DFT results

crystal & symmetry & theory & remark & result \\
\hline
CoNi2Si & Fm-3m, No. 225 & PBEsol & - & cell volume 167.9 Å³; number of atoms in the cell 16 \\
InAlSe2 & I4/mcm, No. 140 & SCAN+rVV10 & - & cell volume 404.6 Å³; number of formula units Z 4 \\
SiH & P-3m1, No. 164 & r2SCAN+rVV10 & - & cell volume 64.14 Å³; number of atoms in the cell 4 \\
K3VO4 & Pmn21 & r2SCAN & - & cell volume (16 atoms) 321.9 Å³ \\
MgSn3O4 & P4mm & rev-vdW-DF2 & - & cell volume 143.4 Å³; number of atoms in the cell 8 \\
TiNiIn5 & P4/mmm & r2SCAN & - & cell volume 143.4 Å³; number of formula units Z 1; volume per atom 20.49 Å³ \\
pyrite-type MgTe2 & - & PBEsol & - & cell volume (12 atoms) 341.9 Å³ \\
HfZrTi2O8 & Imm2, No. 44 & MACE-MPA-0 (machine-learned potential) & - & cell volume (24 atoms) 284.0 Å³ \\
CsBF4 & F-43m, No. 216 & LDA & - & cell volume 399.6 Å³; number of atoms in the cell 24; volume per atom 16.65 Å³ \\
VPd5Si & P4/mmm & r2SCAN & - & cell volume (7 atoms) 104.0 Å³ \\
ZrSnO4 & P2_1/c, No. 14 & r2SCAN & doubtful: two programs disagree under PBEsol & cell volume 150.5 Å³; number of atoms in the cell 12 \\
Si9Sb & P-3m1 & r2SCAN+rVV10 & - & cell volume (Z = 2) 432.6 Å³ \\
TaMoO & Cmc2_1, No. 36 & r2SCAN & - & cell volume (Z = 52) 2176 Å³; volume per atom 13.95 Å³ \\
Ni9Cu2Ag & C2/m, No. 12 & MACE-MPA-0 (machine-learned potential) & - & cell volume 280.6 Å³; number of atoms in the cell 24 \\
TaWSi2C4 & P3m1 & PBE & - & cell volume 96.56 Å³; number of formula units Z 1; volume per atom 12.07 Å³ \\
La3InO6 & Ia-3, No. 206 & r2SCAN & - & cell volume 1365 Å³; number of formula units Z 8 \\